First-principles data

crystal	space group	theory	shortest distance from Sn to its first shell of neighbours [Å]	longest distance from Sn to its first shell of neighbours [Å]
ZnCdSn3O8	Cm	DFT-r2SCAN	2.012	2.111